DFT results

According to r2SCAN meta-GGA, TlBr (thallium bromide) (space group P63/mmc) has a cell volume of 148.1 Å³ and a number of atoms in the cell of 4. According to DFT (PBEsol), InGa3Tl2P6 (space group P-4m2) has a cell volume of 277.1 Å³ and a number of formula units Z of 1. According to PET-OMat-S (machine-learned potential), SrGe2Te3 (space group P-3m1) has a cell volume (6 atoms) of 185.3 Å³. According to EAM (force field), W2NiAl3 (space group R-3m) (remark: doubtful: it relaxed to a cell whose proportions differ from the given one's by over 8%) has a cell volume (hexagonal axes) of 274.9 Å³ and a number of formula units Z of 3. According to HISS, HfBi3 (space group Cmcm) has a cell volume of 440.6 Å³, a number of formula units Z of 4 and a volume per atom of 27.54 Å³. According to r2SCAN meta-GGA, BeSiS (space group Pnma) has a cell volume of 198.2 Å³ and a number of formula units Z of 4. At the r²SCAN+U level, Li4CrTaO6 (space group C2) shows a cell volume (Z = 2) of 217.4 Å³. At the r²SCAN+U level, Cu3MgO4 (space group P-43n) shows a cell volume (16 atoms) of 161.1 Å³.